Computed values

1. SnK<sub>2</sub>H<sub>6</sub> in Fm-3m: hybrid DFT (HSE06) V/N 16 A^3/atom
2. Mg<sub>3</sub>Eu<sub>4</sub>H<sub>14</sub> in P-62m: DFT (r2SCAN) electron density-of-states effective mass 2.4 m_e, effective density of states in the conduction band at 300 K 9.2e+19 cm^-3, separation between the lowest conduction band and the next one of the same spin 0.00 eV, exchange splitting between the conduction band minima of the two spin channels 0.51 eV, valence-band density-of-states effective mass 36 m_e, valence band effective density of states N<sub>v</sub> at 300 K 5.5e+21 cm^-3